Simulation summary

Crystal, Space group, System, Method, Result
La₂PtN₂, I4/mmm, -, HSE, calculated least direct gap 0.18 eV; calculated band gap with spin-orbit coupling 0.00 eV
Sc₃ZrP₄, Cmmm, -, r²SCAN, resistivity times mean free path along worst axis 21.9 ×10⁻¹⁶ Ω m²
Ag₃Ge₅P₆, I4̄3m, -, r²SCAN, strongest infrared line 360 cm-1; strongest infrared line's intensity 1174 km/mol; total infrared intensity 2117 km/mol; highest polar longitudinal frequency 389 cm-1
Pr₂Zn₅Pb, Cmcm, -, r²SCAN, wavelength (dip in reflectance) 610 nm; reflectance (dip in reflectance) 49 %
In₂Cu₂BiSb, P4̄m2, pressurized to 2 GPa, r²SCAN, lattice constant a 4.565 Å; lattice constant c 6.428 Å; density 8.522 g/cm³; mean distance to the nearest neighbour 2.775 Å; shortest distance from In to its first shell of neighbours 2.742 Å; longest distance from In to its first shell of neighbours 3.228 Å
layered perovskite strontium pyroniobate, Cmc2₁, p-type conduction, HSE06 + spin-orbit coupling, highest power factor over relaxation time (300 K) 12 ×10¹⁰ W/(m K² s); highest power factor over relaxation time (600 K) 21 ×10¹⁰ W/(m K² s); highest power factor over relaxation time (900 K) 29 ×10¹⁰ W/(m K² s)
Zr₂V₃Mn, R3̄m, -, rev-vdW-DF2, density of states within about 0.4 eV of the Fermi level 1.136 states/eV per atom
CaPd₈, I4/mmm, -, r²SCAN, resistivity times mean free path along worst axis 9.67 ×10⁻¹⁶ Ω m²
TiTaMo, C2/m, -, r²SCAN, states at the Fermi level 0.91 per eV per atom
chalcopyrite InAlAs2, I-42d, -, r2SCAN+rVV10, mean Bader basin volume (In) 22.7 Å³; mean Bader basin volume (Al) 7.4 Å³; mean Bader basin volume (As) 35.3 Å³
La2SeS, Pmmn, -, r2SCAN+rVV10, formation energy -2.36 eV per atom
SrNi₂Ga₃, Cmcm, -, r²SCAN, nearest neighbours (Ni–Ga) 2.39 Å; nearest neighbours (Sr–Ga) 3.18 Å